Simulation summary

According to r2SCAN meta-GGA, La5Pb3I (P63/mcm) has a R at λ = 450 nm of 42 %, a R at λ = 550 nm of 48 %, a R at λ = 633 nm of 46 % and a R at λ = 650 nm of 45 %. At the rev-vdW-DF2 level, ScInTe3 (Cmc2_1) shows a computed VBM–CBM gap of 0.0 eV. At the r2SCAN shifted to the HSE06 gap + spin-orbit coupling level, Na2TlSbCl6 (R3) shows a direct optical absorption onset E_onset at 1 μm⁻¹ of 3.74 eV, a computed absorption edge offset above E_g of 0.04 eV, a direct optical absorption onset E_onset at 10 μm⁻¹ of 3.98 eV, a direct absorption coefficient at 589 nm of 0.00 per μm and a limiting efficiency of a 0.5-micrometre-thick solar cell based on the direct absorption spectrum of 0.4 %. According to r2SCAN with HSE06 band edges, a missing sulfur atom (VS) in Ag2AlBS4 (I-4) (remark: further charges may be stable) has a ZPL (e⁻ capture at q = +2) of 2.07 eV, a relaxation energy for electron capture in charge state +2 of 1.03 eV, an average phonon energy for electron capture in charge state +2 of 14 meV, a classical ΔE_b for nonradiative electron capture at charge +2 of 0.27 eV, a vertical emission energy for radiative electron capture by the +2 state of 1.04 eV and a photoluminescence linewidth at 300 K for recombination of a conduction-band electron with the defect in charge state +2 of 0.55 eV. According to HSE06 + spin-orbit coupling, AgBi2S3Cl (P2_1/m) has a thermopower S (undoped, T = 900 K) of 86 μV K⁻¹. According to r2SCAN meta-GGA, Cu15Nb2V3Se20 (P-42m) has a conduction-band effective mass of 2.70 m0. At the r2SCAN meta-GGA level, the (001) surface of Y6C3S2 (C2/m) (ending in 2 S over 3 Y) shows a work function of 6.6 eV. According to r2SCAN+rVV10, Fddd SrN6(113) on Pnnm CaBr2(110) has a work of separation W_sep of 0.36 J/m2, a minimum atom–atom distance between film and substrate of 2.43 Å and an interface dipole barrier of -0.99 eV. At the r2SCAN meta-GGA level, ThIrIn5 (P4/mmm) shows an average volume per atom of 24 A^3/atom. According to r2SCAN meta-GGA, AuCu3-type UGe3 (Pm-3m) has a theoretical density of 9.98 g/cc, an energy above the lowest-energy combination of other phases of -16 meV per atom, an E_coh of 4.59 eV atom⁻¹ and a N(E_F) of 0.76 per eV per atom. Experiment gives it a density of 10.245 g/cm³ (Cu3Au type, X-ray). According to HSE06 hybrid DFT, ZrCr2Se (Cmcm) (remark: not the ground state; doubtful) has a computed VBM–CBM gap of 0.0 eV. At the TPSS level, Na2AgTlF6 (R3) shows a conduction-band effective mass of 0.61 m0.